Computed values

When IrOs₂Nb (P4/mmm, #123) is calculated with r2SCAN meta-GGA, the nearest neighbours (Nb–Ir) is 2.76 Å and the nearest neighbours (Os–Os) is 2.76 Å.

When GaPdSr (P6₃/mmc, #194) is calculated with r2SCAN meta-GGA, the nearest neighbours (Pd–Ga) is 2.51 Å and the nearest neighbours (Sr–Pd) is 3.37 Å.

We ran r2SCAN+rVV10 on B₃N₃H₃F₃ (R-3c, #167) and found that its nearest neighbours (N–H) is 1.01 Å and its nearest neighbours (B–F) is 1.35 Å.

When Zr12ZnAl3 (P4/mmm) is calculated with r2SCAN meta-GGA, the nearest neighbours (Zr–Al) is 3.08 Å, the nearest neighbours (Zr–Zn) is 3.08 Å and the nearest neighbours (Zr–Zr) is 3.08 Å.

We ran r2SCAN meta-GGA on Ni₂LaBa (Amm2, #38) and found that its nearest neighbours (Ni–Ni) is 2.37 Å, its nearest neighbours (La–Ni) is 2.76 Å and its nearest neighbours (Ba–Ni) is 3.28 Å.

We ran r2SCAN meta-GGA on TaNbSi4 (C2/m) and found that its nearest neighbours (Si–Si) is 2.67 Å, its nearest neighbours (Nb–Si) is 2.69 Å and its nearest neighbours (Ta–Si) is 2.69 Å.

We ran r2SCAN+rVV10 on RbK2IBr4 (C2/c) and found that its nearest neighbours (I–Br) is 2.74 Å, its nearest neighbours (K–Br) is 3.10 Å and its nearest neighbours (Rb–Br) is 3.26 Å.

We ran r2SCAN meta-GGA on Sn₅In₆Ba₃ (Pmmn, #59) and found that its nearest neighbours (In–Sn) is 2.92 Å, its nearest neighbours (In–In) is 3.15 Å, its nearest neighbours (Ba–Sn) is 3.65 Å and its nearest neighbours (Ba–In) is 3.68 Å.

We ran r2SCAN+rVV10 on ThP₂S₆ (P4₂/m, #84) and found that its nearest neighbours (P–S) is 2.01 Å and its nearest neighbours (Th–S) is 2.82 Å.

We ran r2SCAN+rVV10 on AgTlNaCl₃ (P2₁/m, #11) and found that its nearest neighbours (Ag–Cl) is 2.54 Å, its nearest neighbours (Na–Cl) is 2.72 Å and its nearest neighbours (Tl–Cl) is 3.04 Å.

When FeS₂O₆ (iron(II) dithionate) (P-1, #2) is calculated with r2SCAN+U, the nearest neighbours (S–O) is 1.46 Å and the nearest neighbours (Fe–O) is 2.06 Å.

When MnNbOF5·4H2O (P21) is calculated with r2SCAN+U+rVV10, the nearest neighbours (O–H) is 0.97 Å, the nearest neighbours (Nb–O) is 1.75 Å, the nearest neighbours (H–F) is 1.76 Å, the nearest neighbours (Nb–F) is 1.95 Å and the nearest neighbours (Mn–O) is 2.10 Å.